Formula; Symmetry; Theory; Result
GdNiAl; P-62m, hexagonal; DFT (PBEsol); "current weighted mean free path at 300 K 3.8 nm; currents spin polarisation towards the majority 3 %"
GdPt3; Pm-3m; DFT (PBEsol); "current weighted mean free path at 300 K 11 nm; size of the currents spin polarisation 0.0 %"